Calculated properties

Formula & Space group & Case & Method & Result \\
\hline
Ga$_3$SeP$_2$ & Immm & - & r2SCAN & lowest optical-branch frequency at the BZ center (negative for an imaginary mode) 35.30 cm⁻¹ \\
Cu2ZnGeS2Se2 & Fmm2 & - & r2SCAN & lowest optical-branch frequency at the BZ center (negative for an imaginary mode) 70.00 cm⁻¹ \\
Ca$_3$WO$_6$ & P2$_1$/c & +2.4% (100) biaxial strain & r2SCAN & lowest optical-branch frequency at the BZ center (negative for an imaginary mode) 76.63 cm⁻¹ \\
IrPdCuGa & F$\bar{4}$3m & - & rev-vdW-DF2 & lowest optical-branch frequency at the BZ center (negative for an imaginary mode) 138.8 cm⁻¹ \\
HfZrTiS6 & P3m1 & - & r2SCAN+D3(BJ) & lowest optical-branch frequency at the BZ center (negative for an imaginary mode) 23.08 cm⁻¹ \\
AuAgBi4 & P4/mmm & - & r2SCAN & lowest optical-branch frequency at the BZ center (negative for an imaginary mode) 43.35 cm⁻¹ \\
In$_3$Al$_2$AsSb$_4$ & R3m & - & BEEF-vdW & lowest optical-branch frequency at the BZ center (negative for an imaginary mode) 23.79 cm⁻¹ \\
IrAg$_7$ & Fm$\bar{3}$m & +3% (001) biaxial strain, out-of-plane dimension fixed & r2SCAN & lowest optical-branch frequency at the BZ center (negative for an imaginary mode) 60.45 cm⁻¹ \\
HfZrSnSe6 & P312 & - & rVV10 & lowest optical-branch frequency at the BZ center (negative for an imaginary mode) 35.01 cm⁻¹ \\
V$_6$WO$_{12}$ & R$\bar{3}$ & - & PET-OMat-S (machine-learned potential) & lowest optical-branch frequency at the BZ center (negative for an imaginary mode) 136.8 cm⁻¹ \\
W$_5$Ag & Cmmm & -2% (001) biaxial strain & PBEsol & lowest optical-branch frequency at the BZ center (negative for an imaginary mode) 54.31 cm⁻¹ \\
MgCo & P4/mmm & - & PBEsol & lowest optical-branch frequency at the BZ center (negative for an imaginary mode) 256.9 cm⁻¹ \\
ScIr2Ga & Fm-3m & +1% biaxial strain in the (110) plane & HSE06 & lowest optical-branch frequency at the BZ center (negative for an imaginary mode) 156.2 cm⁻¹ \\
Rb4ClBr3 & Pm-3m & +2.4% uniaxial strain along [110] & BEEF-vdW & lowest optical-branch frequency at the BZ center (negative for an imaginary mode) 29.26 cm⁻¹ \\
WMoRu3Rh3 & Amm2 & - & PBEsol & lowest optical-branch frequency at the BZ center (negative for an imaginary mode) 118.9 cm⁻¹; λ$_e$-ph 0.297; electronic mean free path at T = 300 K 9.662 nm \\
FeCu$_2$Sn$_4$ & I4/mmm & - & r2SCAN & lowest optical-branch frequency at the BZ center (negative for an imaginary mode) -67.13 cm⁻¹ \\